Calculated properties

[a thermal average over PBEsol's bands (fitted to HSE06's, with spin-orbit coupling)] BeCdSn2P4 (I-4): hole conductivity effective mass (HSE06 bands) = 0.429 mₑ